Task: estimate the r2SCAN+U result for MoZrScO6 (P4_2nm).
Answer: mean Mo spin moment together with the spin it induces in its surroundings 1 Bohr magnetons

Task: estimate the r2SCAN+U+rVV10 result for VAgNa4Cl8 (Cmmm).
Answer: mean V spin moment together with the spin it induces in its surroundings 2 Bohr magnetons

Q: What does r²SCAN give for BaY2NiO5 (Immm)?
A: The mean Ni spin moment together with the spin it induces in its surroundings is 1.91 Bohr magnetons.

Task: estimate the r²SCAN result for AlMgGd3S7 (P6_3).
Answer: mean Gd spin moment together with the spin it induces in its surroundings 7 Bohr magnetons

Task: estimate the r²SCAN result for Ga2MnBaGe (P4/mmm).
Answer: mean Mn spin moment together with the spin it induces in its surroundings 1.94 Bohr magnetons

Q: What does r2SCAN+U give for VMnF6 (P-1)?
A: The mean Mn spin moment together with the spin it induces in its surroundings is 5 Bohr magnetons and the mean V spin moment together with the spin it induces in its surroundings is 1 Bohr magnetons.

Q: What does r²SCAN give for Ti2Ni3Si (P63/mmc)?
A: The mean Ti spin moment together with the spin it induces in its surroundings is 0.82 Bohr magnetons.

Q: What does r2SCAN+U give for Ra2CuP2O8 (C2/m)?
A: The mean Cu spin moment together with the spin it induces in its surroundings is 1 Bohr magnetons.

Q: What does r²SCAN give for HTT lanthanum cuprate?
A: The mean Cu spin moment together with the spin it induces in its surroundings is 0.63 Bohr magnetons.

Q: What does r²SCAN give for Co6MoV (P4/mmm)?
A: The mean V spin moment together with the spin it induces in its surroundings is 0.79 Bohr magnetons.

Task: estimate the r²SCAN result for HfZrFe (C2/m).
Answer: mean Fe spin moment together with the spin it induces in its surroundings 0.89 Bohr magnetons

Q: What does r2SCAN+U+rVV10 give for Mn3MgI8 (R-3m)?
A: The mean Mn spin moment together with the spin it induces in its surroundings is 5 Bohr magnetons.

Q: What does r2SCAN+rVV10 give for TcCu2I6 (R-3)?
A: The mean Tc spin moment together with the spin it induces in its surroundings is 3 Bohr magnetons.

Task: estimate the r²SCAN result for filled skutterudite Fe4LaAs12.
Answer: mean Fe spin moment together with the spin it induces in its surroundings 0.24 Bohr magnetons

Task: estimate the r2SCAN+U result for InCoCsF6 (Imma).
Answer: mean Co spin moment together with the spin it induces in its surroundings 3 Bohr magnetons

Task: estimate the r²SCAN result for MnCr4V5 (P4/mmm).
Answer: mean Mn spin moment together with the spin it induces in its surroundings 2.1 Bohr magnetons